## ZnReSiO2N2 in Cm
PBEsol results
conventional cell volume (Z = 8): 554.4 Å³

## InGa$_2$PSb$_2$ in Cm
PBEsol results
conventional cell volume: 326.7 Å³
number of atoms in the cell: 12

## CaAl$_2$O$_4$ in P2$_1$/m
r2SCAN results
conventional cell volume (Z = 2): 150.8 Å³
volume per atom: 10.77 Å³

## MnCo$_4$Al$_2$Cd in Pmmm
PET-OMat-S (machine-learned potential) results
conventional cell volume: 99.86 Å³
number of formula units Z: 1
volume per atom: 12.48 Å³

## ScGaAl$_2$N$_4$ in P3m1
r2SCAN results
conventional cell volume: 93.20 Å³
number of atoms in the cell: 8

## ScCuSeTe in R$\bar{3}$m
PBEsol results
conventional cell volume (hexagonal axes, 24 atoms): 559.6 Å³

## Ag2ZnSiTe4 in I-42m
r2SCAN+rVV10 results
conventional cell volume: 470.7 Å³
number of atoms in the cell: 16

## Zn$_4$Se$_3$Te in Cm
Stillinger-Weber (force field) results
conventional cell volume: 388.8 Å³
number of formula units Z: 2
volume per atom: 24.30 Å³

## Mg$_3$H$_4$O in R$\bar{3}$m
r2SCAN+rVV10 results
conventional cell volume (hexagonal axes, Z = 6): 498.7 Å³

## AcVGe3 in P63/mmc
r2SCAN results
conventional cell volume: 209.0 Å³
number of formula units Z: 2

## Fe$_6$IrSi in R$\bar{3}$m
PET-OMat-S (machine-learned potential) results
conventional cell volume (hexagonal axes): 284.5 Å³
number of atoms in the cell: 24

## AgPdAl$_3$ in P3m1
PET-MAD-S 1.6 (machine-learned potential) results
conventional cell volume: 83.41 Å³
number of formula units Z: 1

## Ge5TeSe4 in C2/m
r2SCAN results
conventional cell volume: 463.0 Å³
number of formula units Z: 2

## Ta$_4$MoW in Cmmm
EAM (force field) results
conventional cell volume (12 atoms): 205.8 Å³
volume per atom: 17.15 Å³

## BaCu$_2$In in Pmma
PBEsol results
conventional cell volume (Z = 2): 180.4 Å³
volume per atom: 22.55 Å³

## La$_2$YScO$_8$ in Cm
LC-ωPBE+SOC results
conventional cell volume (Z = 2): 324.0 Å³